orthorhombic S2 Te1 Y2 (Pnma) by HSE06 hybrid DFT => calculated E_g 0.75 eV
triclinic O1 Ru1 Zr6 (P-1) by r2SCAN meta-GGA => unscreened plasma energy of the conduction electrons 2.46 eV, lowest of the three principal unscreened plasma energies 2.05 eV, lowest plasmon energy 16.71 eV, percentage of solar radiation absorbed by an opaque slab 43 %, visible transmittance T_vis at a film thickness of 10 nm 19 %, width of the energy range where the principal components of Re ε differ in sign 0.00 eV